At the PET-OMAD-S (machine-learned potential) level, In$_4$Al$_2$PBi$_5$ [P3m1] shows a volume of the conventional unit cell (Z = 1) of 403.0 Å³.